{"formula": "Hf₃B₄", "sg": "Immm", "xc": "DFT (r2SCAN)", "intrinsic resistivity at 300 K [micro-ohm cm]": 14.0}
{"formula": "DyMg3", "sg": "Fm-3m", "xc": "DFT (r2SCAN)", "intrinsic resistivity at 300 K [micro-ohm cm]": 14.0}
{"formula": "VHfN₂", "sg": "P-6", "case": "in the NbVN₂ lattice", "xc": "DFT (r2SCAN)", "intrinsic resistivity at 300 K [micro-ohm cm]": 57.1}
{"formula": "B2 W₀.₅Mo₀.₅", "xc": "PBEsol + SOC", "intrinsic resistivity at 300 K [micro-ohm cm]": 6.5}
{"formula": "ordered Zr₀.₅Ti₀.₅C", "sg": "P-3m1", "case": "in the ZrTiN₂ lattice", "xc": "DFT (r2SCAN)", "intrinsic resistivity at 300 K [micro-ohm cm]": 25.6}
{"formula": "ScRuSi", "sg": "P-62m", "xc": "DFT (r2SCAN)", "intrinsic resistivity at 300 K [micro-ohm cm]": 89.0}
{"formula": "Ta₃B₄", "sg": "Immm", "xc": "PBEsol + SOC", "intrinsic resistivity at 300 K [micro-ohm cm]": 11.0}
{"formula": "AlAuNb", "sg": "I4mm", "xc": "DFT (r2SCAN)", "intrinsic resistivity at 300 K [micro-ohm cm]": 39.3}